First-principles data

2H-CuScO2 (P63/mmc), interstitial O
functional: r²SCAN
binding energy for single-O insertion: 0.61 eV
volume occupied by a single inserted O atom: 0.6 Å³
change in total magnetization of the cell upon insertion of one O atom: 2 μB
magnitude of the volume change on inserting one O atom: 0.6 Å³

γ-lithium orthovanadate, point defect O_i
functional: r²SCAN
binding energy for single-O insertion: -1.14 eV
volume occupied by a single inserted O atom: 9.0 Å³
change in total magnetization of the cell upon insertion of one O atom: 0.00 μB